Computed values

We ran r2SCAN meta-GGA on a (001)-oriented surface of Sc5SbSe5 (space group C2/m) (top layer Se, then Sc and Se and, on the other side, top layer Sc, then Se) and found that its surface energy averaged over both terminations is 0.79 J/m² and its mean surface stress (f_xx + f_yy)/2 (tension positive) is 0.3 N/m.
When a (100)-oriented surface of MgCdS2 (space group P-4m2) (top layer MgS, then CdS and, on the other side, top layer CdS, then MgS) is calculated with r2SCAN meta-GGA, the surface energy averaged over both terminations is 0.57 J/m², the filled surface-state position with respect to the VB maximum is 0.21 eV and the mean surface stress (f_xx + f_yy)/2 (tension positive) is 0.0 N/m.
We ran r2SCAN meta-GGA on a (001)-oriented surface of Tb2FeGa8 (space group P4/mmm) (top layer TbGa, then 2 Ga and TbGa and, on the other side, top layer 2 Ga, then Fe) and found that its surface energy averaged over both terminations is 1.12 J/m² and its mean surface stress (f_xx + f_yy)/2 (tension positive) is 1.6 N/m.
When a (001)-oriented surface of La3SnO2 (space group I4/mmm) (top layer O, then 2 La and, on the other side, top layer LaSn, then O) is calculated with r2SCAN meta-GGA, the surface energy averaged over both terminations is 0.79 J/m² and the mean surface stress (f_xx + f_yy)/2 (tension positive) is 0.6 N/m.